Sr(SCN)2 (C2/c), interstitial H by DD-RSH-CAM => ε(+/0) − E$_{v}$ 3.09 eV, E$_{c}$ − ε(+/0) 3.43 eV, ε(0/−) − E$_{v}$ 3.38 eV, E$_{c}$ − ε(0/−) 3.14 eV
SrCaSe$_{2}$ (No. 129), H$_\text{i}$ by DFT-HSE06 => ε(+/−) − E$_{v}$ 1.71 eV, E$_{c}$ − ε(+/−) 1.29 eV
stannite Cu$_{2}$ZnSiS$_{4}$, V$_\text{Cu}$ by DFT-HSE06 => ε(0/−) − E$_{v}$ 0.15 eV, E$_{c}$ − ε(0/−) 2.39 eV
ScVO$_{4}$ (No. 63), Va$_\text{O}$, 8f lattice site located at 0, 0.24, 0.04 by DFT-HSE06 (remark: further charges may be stable) => ε(2+/+) − E$_{v}$ 2.03 eV, E$_{c}$ − ε(2+/+) 2.60 eV
K6Na3GaSb4 (P63/mmc), K on Na's site by r2SCAN+rVV10 with HSE06 band edges => ε(+/0) − E$_{v}$ 0.08 eV, E$_{c}$ − ε(+/0) 1.30 eV
MgIn$_{2}$SnAs$_{4}$ (No. 121), Li$_\text{Mg}$ by DFT-HSE06 => ε(0/−) − E$_{v}$ 0.03 eV, E$_{c}$ − ε(0/−) 0.89 eV
X2-Lu$_{2}$SiO$_{5}$, H$_\text{i}$ by DD-RSH-CAM => ε(+/−) − E$_{v}$ 5.40 eV, E$_{c}$ − ε(+/−) 2.63 eV
RhSb2 (P21/c), Te on Sb's site, site 4e at 0.35 0.64 0.13 by DFT-HSE06 => ε(+/0) − E$_{v}$ 0.12 eV, E$_{c}$ − ε(+/0) 0.00 eV
tetragonal scheelite BiVO4 (I41/a), Cl on O's site by DFT-HSE06 => ε(+/0) − E$_{v}$ 1.87 eV, E$_{c}$ − ε(+/0) 1.42 eV
chalcopyrite CdGeAs2 (I-42d), In on Cd's site by r2SCAN+rVV10 with HSE06 band edges => ε(+/0) − E$_{v}$ 0.52 eV, E$_{c}$ − ε(+/0) 0.00 eV
alpha-Al$_{2}$O$_{3}$, F$_\text{O}$-V$_\text{O}$ complex by DFT-r2SCAN (remark: F_O–v_O(-2) has rearranged away from the named sites; at or just beyond a band edge in HSE06) => ε(2−/3−) − E$_{v}$ 7.48 eV
tetragonal scheelite LuNbO$_{4}$, Nb$_\text{i}$ by DFT-HSE06 => ε(2+/+) − E$_{v}$ 3.34 eV, E$_{c}$ − ε(2+/+) 2.01 eV, ε(0/−) − E$_{v}$ 4.50 eV, E$_{c}$ − ε(0/−) 0.85 eV
Tm$_{3}$B$_{5}$O$_{12}$ (No. 53), Ge$_\text{B}$, 4h site at (0, 0.46, 0.85) by r2SCAN with HSE06 band edges (remark: further charges may be stable; 4f levels left out) => ε(+/−) − E$_{v}$ 5.10 eV, E$_{c}$ − ε(+/−) 2.07 eV
amorphous La2Si2O7, Al on Si's site, mean over sites by DFT-HSE06 (remark: this method failed its lab check; a learned potential made the glass; the carrier often lies away from the defect) => ε(0/−) − E$_{v}$ 1.26 eV, E$_{c}$ − ε(0/−) 4.57 eV
Cu$_{2}$MgSnS$_{4}$ (No. 121), Cu$_\text{Mg}$ by DD-RSH-CAM => ε(0/−) − E$_{v}$ 1.20 eV, E$_{c}$ − ε(0/−) 0.88 eV
alpha-LaB$_{3}$O$_{6}$, C$_\text{O}$, 8f lattice site located at 0.1, 0.31, 0.99 by DFT-HSE06 => ε(4+/2+) − E$_{v}$ 1.58 eV, E$_{c}$ − ε(4+/2+) 5.81 eV, ε(2+/+) − E$_{v}$ 2.94 eV, E$_{c}$ − ε(2+/+) 4.45 eV, ε(−/2−) − E$_{v}$ 4.03 eV, E$_{c}$ − ε(−/2−) 3.36 eV